With DFT-r2SCAN, we obtain for Li₁₅Nb₁₆O₄₈ [#146] a magnetization M of 0.0 μB/atom. With DFT-r2SCAN, we obtain for Rh3PtGa4 [I4/mmm] a plasma frequency of 5.29 eV, a √⟨v_F²⟩ of 5.16 ×10⁵ m/s, a resistivity–mean free path product (ρλ) of 10.4 ×10⁻¹⁶ Ω m², a lowest plasma frequency ωp of 4.53 eV, a Drude plasma energy (maximum over directions) of 5.64 eV and a ρλ product along the best axis of 8.59 ×10⁻¹⁶ Ω m². With DFT-r2SCAN, we obtain for Ba₂Pd₂Cu [#71] a V/N of 26 Å3/atom. Calculations on monolayer GaTe on a Ti(112̄0) electrode with r2SCAN+rVV10 with HSE06 band edges (remark: the sheet didn't stay whole; this method failed a lab check: a barrier's change between two contacts, against spectra) yield an n-type Schottky barrier height of 1.201 eV and a p-type Schottky barrier height of 0.922 eV.